r2SCAN run on PdSc₆Se₃S₂ in No. 12 finished: states at the Fermi level = 0.50 per eV per atom